compound & space group & functional & result \\
\hline
Hf3FeZn2 & Cmmm, #65 & r2SCAN+SOC & magnetocrystalline anisotropy coefficient 0.77 MJ/m³; magnetocrystalline anisotropy energy 0.50 meV per magnetic atom \\
TiTaFeRu & P4mm, #99 & r2SCAN+SOC & magnetocrystalline anisotropy coefficient 1.08 MJ/m³; magnetocrystalline anisotropy energy 0.39 meV per magnetic atom; μ₀M_spin 0.18 T \\
Mg2HfFeRh4 & P4/mmm & r2SCAN+SOC & magnetocrystalline anisotropy coefficient -0.45 MJ/m³; magnetocrystalline anisotropy energy -0.33 meV per magnetic atom; μ₀M_spin 0.43 T \\
Mn3Co4Ga & I4/mmm, #139 & r2SCAN+SOC & magnetocrystalline anisotropy coefficient 0.040 MJ/m³; magnetocrystalline anisotropy energy 0.0033 meV per magnetic atom; μ₀M_spin 1.55 T \\
Na2Mn2O3 & P4_32_12, #96 & r2SCAN+SOC & magnetocrystalline anisotropy coefficient -0.30 MJ/m³; magnetocrystalline anisotropy energy -0.090 meV per magnetic atom \\
MnBe12 & I4/mmm, #139 & r2SCAN+SOC & magnetocrystalline anisotropy coefficient -0.074 MJ/m³; magnetocrystalline anisotropy energy -0.049 meV per magnetic atom; μ₀M_spin 0.23 T \\
WCrRhIr & Pmmm, #47 & r2SCAN+SOC & magnetocrystalline anisotropy coefficient 1.02 MJ/m³; magnetocrystalline anisotropy energy 0.36 meV per magnetic atom \\
ScVPt6 & P4/mmm & r2SCAN+SOC & magnetocrystalline anisotropy coefficient 1.72 MJ/m³; magnetocrystalline anisotropy energy 1.3 meV per magnetic atom \\
Hf4TaFe5 & P4/mmm & r2SCAN+SOC & magnetocrystalline anisotropy coefficient 2.11 MJ/m³; magnetocrystalline anisotropy energy 0.40 meV per magnetic atom \\
FeCoAlSi & F-43m, #216 & r2SCAN+SOC & magnetocrystalline anisotropy coefficient 0.16 MJ/m³; magnetocrystalline anisotropy energy 0.042 meV per magnetic atom \\
Ti3V & Fm-3m, #225 & r2SCAN+SOC & magnetocrystalline anisotropy coefficient 0.0001 MJ/m³; magnetocrystalline anisotropy energy 0.00 meV per magnetic atom \\
Zn2FeSbO6 & R3 & r2SCAN+SOC & magnetocrystalline anisotropy coefficient 0.045 MJ/m³; magnetocrystalline anisotropy energy 0.030 meV per magnetic atom \\
Ni4RhPt4 & I4/mmm, #139 & r2SCAN+SOC & magnetocrystalline anisotropy coefficient -3.65 MJ/m³; magnetocrystalline anisotropy energy -0.54 meV per magnetic atom; μ₀M_spin 0.62 T \\
Fe2Ni3Pt3 & Pmmm & r2SCAN+SOC & magnetocrystalline anisotropy coefficient 1.38 MJ/m³; magnetocrystalline anisotropy energy 0.18 meV per magnetic atom; magnetocrystalline anisotropy field μ₀H_A 3.0 T; magnetic hardness parameter κ 1.12; theoretical (BH)_max 274 kJ/m³; μ₀M_spin 1.17 T \\
Nb2VFe & P4/mmm & r2SCAN+SOC & magnetocrystalline anisotropy coefficient -0.29 MJ/m³; magnetocrystalline anisotropy energy -0.11 meV per magnetic atom \\
BaMnBiF & P4/nmm, #129 & r2SCAN+SOC & magnetocrystalline anisotropy coefficient 2.46 MJ/m³; magnetocrystalline anisotropy energy 1.5 meV per magnetic atom \\
Tl2CaMnCl6 & R-3, #148 & r2SCAN+SOC & magnetocrystalline anisotropy coefficient -0.029 MJ/m³; magnetocrystalline anisotropy energy -0.048 meV per magnetic atom \\
Ti5CrRu6 & Immm, #71 & r2SCAN+SOC & magnetocrystalline anisotropy coefficient 0.28 MJ/m³; magnetocrystalline anisotropy energy 0.29 meV per magnetic atom; μ₀M_spin 0.15 T \\
Mn2CrAl & P4/mmm, #123 & r2SCAN+SOC & magnetocrystalline anisotropy coefficient 0.052 MJ/m³; magnetocrystalline anisotropy energy 0.0062 meV per magnetic atom; magnetocrystalline anisotropy field μ₀H_A 0.16 T; magnetic hardness parameter κ 0.30; theoretical (BH)_max 85 kJ/m³; μ₀M_spin 0.84 T \\
HfVAl2 & P4/mmm, #123 & r2SCAN+SOC & magnetocrystalline anisotropy coefficient -0.64 MJ/m³; magnetocrystalline anisotropy energy -0.26 meV per magnetic atom \\
Zr2Co2In & P4/mbm, #127 & r2SCAN+SOC & magnetocrystalline anisotropy coefficient -0.59 MJ/m³; magnetocrystalline anisotropy energy -0.16 meV per magnetic atom \\
MgMn2Pt3 & P4/mmm, #123 & r2SCAN+SOC & magnetocrystalline anisotropy coefficient -0.61 MJ/m³; magnetocrystalline anisotropy energy -0.17 meV per magnetic atom \\
Ti2Co3Pt3 & Pmmm & r2SCAN+SOC & magnetocrystalline anisotropy coefficient 1.58 MJ/m³; magnetocrystalline anisotropy energy 0.35 meV per magnetic atom; magnetocrystalline anisotropy field μ₀H_A 14 T; magnetic hardness parameter κ 4.83; theoretical (BH)_max 17 kJ/m³; μ₀M_spin 0.29 T \\
Ba2LaCr2TaO8 & P4/mmm, #123 & r2SCAN+SOC & magnetocrystalline anisotropy coefficient 0.41 MJ/m³; magnetocrystalline anisotropy energy 0.24 meV per magnetic atom \\